According to PBEsol+D3(BJ)+SOC, As1 Au1 Sn1(100) in C2, #5 (6.7 Å thick) (remark: doubtful: it includes the strain energy of another functional's geometry) has a γ_surf of 0.6 J m-2.
At the r2SCAN+U level, Ca1 O7 P2 V1 in P21/c, #14 shows a number of 3d electrons per vanadium atom in filled states of 3.4, an occupied V 3d band centre relative to the VBM of -0.71 eV, a number of 3p electrons per phosphorus atom in filled states of 0.9, an occupied P 3p band centre relative to the VBM of -7.79 eV, a number of 2p electrons per oxygen atom in filled states of 4.9 and an occupied O 2p band centre relative to the VBM of -5.65 eV.
According to RPA@r2SCAN, Al1 Au1 B2 V4 in P-6m2, #187 has a formation energy of -0.3 eV atom⁻¹.
According to r2SCAN, Ga1 V8 in I4/mmm, #139 has a bulk elastic modulus of 153 GPa.